First-principles data

| Compound | Space group | Functional | Result |
|---|---|---|---|
| BaNNbO$_{2}$ | Pma2 | HSE06 | calculated direct band gap 1.13 eV; theoretical density 6.65 g/cm^3; energy relative to competing phases 33 meV atom⁻¹ |
| Li3BiO4 | C2/m | HSE06 | calculated direct band gap 3.02 eV |